[DFT-r2SCAN] Ti6Nb5Pt (Immm): mean Bader atomic volume of titanium = 11.7 Å3, mean Bader atomic volume of niobium = 21.4 Å3, mean Bader atomic volume of platinum = 26.0 Å3
[DFT-r2SCAN] Pu2C3 (I-43d), (100) surface, ending in 4 C over Pu2C: work function = 3.5 eV
[DFT-r2SCAN] Na2Zn(SeO4)2·2H2O (P-1): static relative permittivity = 8
[DFT-r2SCAN] PdAsS (Pca21): principal EFG component Vzz at the As site = 13.7 ×10²¹ V/m², quadrupole asymmetry parameter for arsenic = 0.16, As NQCC (absolute value) = 103 MHz, highest zero-field quadrupole resonance frequency of the As nuclei = 51.9 MHz, principal EFG component Vzz at the S site = 7.37 ×10²¹ V/m², quadrupole asymmetry parameter for sulfur = 0.23
[r²SCAN+rVV10] C5H3AgO3 (P21/c): density-of-states mass md* for holes = 4.9 m₀, Nv at 300 K = 2.7e+20 cm^-3, E(VB) − E(VB−1) = 0.00 eV
[DFT-r2SCAN] BaMgPdGa2 (Imm2): Ba 5d projected DOS at the Fermi level (states/eV per Ba atom) = 0.46, Pd 4d projected DOS at the Fermi level (states/eV per Pd atom) = 0.20, Ga 4s projected DOS at the Fermi level (states/eV per Ga atom) = 0.049, Ga 4p projected DOS at the Fermi level (states/eV per Ga atom) = 0.53
[r²SCAN+rVV10] Sr4YTe5 (I4/m): DOS at the Fermi level = 0.30 per eV per atom
[r²SCAN+U+rVV10] RbCdVCl6 (C2): energy offset ΔE to the next same-spin valence band = 0.00 eV
[r²SCAN+U] Mg2Ni3O8 (C2/m), at 300 K: median mean free path of heat-carrying phonons = 68 nm, median group velocity vg of the heat carriers = 4.6 km s⁻¹, κ-weighted median phonon relaxation time = 13 ps
[r²SCAN+U] zincochromite (zinc chromite), at 300 K: median mean free path of heat-carrying phonons = 250 nm, median group velocity vg of the heat carriers = 3.8 km s⁻¹, κ-weighted median phonon relaxation time = 57 ps
[r²SCAN+rVV10 with HSE06 band edges] Y(0001) contact to GaSe monolayer (remark: the sheet didn't stay whole; this method failed a lab check: a barrier's change between two contacts, against spectra): electron barrier height = 1.95 eV, hole barrier height = 1.04 eV
[r²SCAN with HSE06's shift] a-LaBaOx (La:Ba = 56:44) (remark: a learned potential made the glass): calculated band gap energy by the Tauc method = 4.238 eV, refractive index (633 nm) = 2.004